Calculated properties

rhombohedral CaPb3Br8 (space group R-3m, rhombohedral) / r²SCAN+rVV10 / electron mass (in the ab plane) 0.44 m_e / electron mass (along c) 26 m_e
tetragonal CeBiOS2 (space group P4/nmm, tetragonal) / r²SCAN+rVV10 / log moment slope with log volume 0.67 / hydrostatic bulk modulus 63.7 GPa
α-cerium disulfide / r2SCAN / formation energy -2.1 eV per atom [observed: CeS2 (phase not stated): formation enthalpy -153.9 kcal/mol (298 K)]
monoclinic NbV3O8 (space group Cm, monoclinic) / r²SCAN+U / bulk modulus 166 GPa
rhombohedral Ga2AlBAs4 (space group R3m, rhombohedral) / PET-OMAD-S (machine-learned potential) / bulk modulus 76 GPa
orthorhombic BaAl4O7 (space group Pmn2_1, orthorhombic), Co(Al) center, site 4b, x/a = 0.25, y/b = 0.18, z/c = 0.47 / r²SCAN with HSE06 band edges / transition level above valence band (+1/0) 1.41 eV / transition level below conduction band (+1/0) 4.65 eV / transition level above valence band (0/-1) 3.36 eV / transition level below conduction band (0/-1) 2.69 eV / transition level above valence band (-1/-2) 5.73 eV / transition level below conduction band (-1/-2) 0.33 eV
trigonal VTiSiC3 (space group P3m1, trigonal), under +3.6% shear between [11-20] and [1-100] / HSE06 / density of states within about 0.2 eV of the Fermi level 0.250 states/eV per atom / energy relative to the unstrained cell 5.400 meV/atom / shear stress 4.188 GPa
ZrSn (space group Cmcm) / PET-OMat-S (machine-learned potential) / lowest optical phonon at the zone centre (negative if imaginary) 64.66 cm⁻¹
monoclinic MnF5 (space group P2_1, monoclinic) / r²SCAN+U+rVV10 / energy above hull 62 meV/atom / density 3.39 g/cm³
orthorhombic ZrSiAs (space group Pnma, orthorhombic) / r2SCAN / states at the Fermi level per eV per atom of its element (Zr 4d) 0.66 / states at the Fermi level per eV per atom of its element (Si 3p) 0.29 / states at the Fermi level per eV per atom of its element (As 4s) 0.023 / states at the Fermi level per eV per atom of its element (As 4p) 0.28
CuTiTeO6 (space group C2/c) / HSE06 / sizes of the largest moments within atomic spheres (Cu) 0.79 μB
tetragonal La2CdO2S2 (space group P4_2/nmc, tetragonal) / HSE06 / calculated band gap 3.5 eV
tetragonal HfTiNbPd (space group P4mm, tetragonal) / r2SCAN / bulk modulus 149 GPa
ErNiGe3 (space group Cmmm) / r2SCAN / mean Bader basin volume (Er) 15.9 Å³ / mean Bader basin volume (Ni) 13.9 Å³ / mean Bader basin volume (Ge) 19.3 Å³
triclinic SrSeO3 (strontium selenite) (space group P1, triclinic) / r2SCAN / energy above hull 35 meV/atom / cohesive energy 4.59 eV/atom / density 3.53 g/cm³
rhombohedral NbMn3Ir5 (space group R3, rhombohedral) / r2SCAN / shear modulus 126 GPa / Young's modulus 320 GPa